Simulation summary

compound & symmetry & theory & result \\
\hline
BaAu3In & I4mm & r²SCAN & conventional cell volume (10 atoms) 256.9 Å³ \\
ordered WS$_{0.5}$Se$_{1.5}$ & P3m1, No. 156 & r2SCAN+rVV10 & conventional cell volume 119.9 Å³; number of atoms in the cell 6 \\
K3As & P63cm & r2SCAN+rVV10 & conventional cell volume (24 atoms) 870.7 Å³; volume per atom 36.28 Å³ \\
Ni3RuRh3 & P63/m & r²SCAN & conventional cell volume (14 atoms) 175.0 Å³; volume per atom 12.50 Å³ \\